First-principles data

| Compound | Space group | Theory | Result |
|---|---|---|---|
| HgAlTlSnBr4 | Cm | r2SCAN+D3(BJ) | volume 31.3 Å3/atom |
| Ba$_{3}$Co$_{2}$O$_{9}$Ru | Cm, No. 8 | r2SCAN+U | shortest Co–O bond length 1.85 Å; shortest Ru–O bond length 1.92 Å; shortest Ba–O bond length 2.80 Å |
| GdCu2Si2 | I4/mmm | r²SCAN | mean imaginary part of the interband dielectric function from 800 to 2500 nm 20 |
| As$_{4}$Co$_{3}$Cr | Pm, No. 6 | r²SCAN | stiffness matrix element C$_{46}$ -2.3 GPa |